chalcopyrite Ga0.5Al0.5P, 600 K by DFT (r2SCAN) → third-order anharmonic force in classically sampled thermal configurations as a percent of the harmonic force 22, percent of heat-carrying phonon scattering due to four-phonon processes 12, percentage of lattice thermal conductivity from wave-like tunnelling 1
Cs2PdSe2 [Immm, #71] by HLE17 → electron effective mass 1.17 m_0
Ti4C2P [Cmcm] by DFT (r2SCAN) → unscreened plasma energy of the conduction electrons 2.73 eV, lowest bare plasma energy over all polarisations 2.26 eV, lowest plasmon energy 20.59 eV, opaque-surface solar absorptance α_sol 48 %, T_lum (film thickness 10 nm) 29 %, bandwidth of hyperbolic dispersion 0.00 eV
ZnSnAs2(100) grown on cubic CdS(100), fit 2 by r2SCAN+rVV10 with HSE06 band edges (remark: not checked against measurements) → valence band offset Ev(ZnSnAs2) − Ev(CdS) 1.19 eV, conduction band offset Ec(ZnSnAs2) − Ec(CdS) -0.27 eV